Calculated properties

crystal & symmetry & functional & result \\
\hline
Pm-3m TiIr3(100) on I41md TaAs(001) & - & r2SCAN+rVV10 & closest atomic contact across the interface 2.44 Å \\
C13H16O4 & P2_1, #4 & r2SCAN+rVV10 & theoretical minimum direct band gap 4.57 eV \\